Simulation summary

r²SCAN predicts that Na2CuAl3Si3 (Imm2) has a magnetic moment per formula unit of 0.00 μB.
r²SCAN predicts that Ni$_2$LaCaC$_4$ (#38) has a total magnetic moment of 0.00 μB per formula unit.
r²SCAN+rVV10 predicts that CsHgBr3 (Pmm2) has a magnetic moment per formula unit of 0.00 μB.
revTPSS predicts that Fe2Ge (P63/mmc) (remark: another spin order may be lower) has a total spin moment of 3.94 μB/formula unit.
r²SCAN+rVV10 predicts that Co$_5$Ru (#65) (remark: another spin order may be lower) has a magnetic moment of 10.85 μB/formula unit.
TASK gives stannite-type InMn$_2$CuSe$_4$ a net moment per formula unit of 0.00 μB.
HSEsol gives KScSnS4 (C2/m) a total moment μ$_{tot}$ of 0.00 μB per formula unit.
HSE06 predicts that SnHfMn$_2$O$_6$ (#146) has a magnetic moment of 0.00 μB per formula unit.
r²SCAN gives SnBa$_3$O (#140) a magnetic moment of 0.00 μB per formula unit.
PBEsol gives TaTiO$_4$ (#65) a net moment of 0.59 μB/formula unit.
r²SCAN gives Ac2Be2O5 (C2/c) a magnetic moment of 0.00 μB per formula unit.
PBEsol+SOC predicts that UCu2Si2 (I4/mmm) (remark: other calculations of this phase find no net moment) has a M$_{tot}$ per f.u. of 1.98 μB.
r²SCAN predicts that SrAu2O4 (I41/a) has a magnetic moment of 0.00 μB/formula unit.
r²SCAN predicts that Ta$_2$B (#87) has a total moment μ$_{tot}$ of 0.00 μB per formula unit.
PBE predicts that Sn$_3$Co$_2$Fe (#65) (remark: other calculations of this phase find no net moment) has a net moment of 3.53 μB/formula unit.
r²SCAN+rVV10 predicts that ScRbF$_4$ (#63) has a total spin moment of 0.00 μB per formula unit.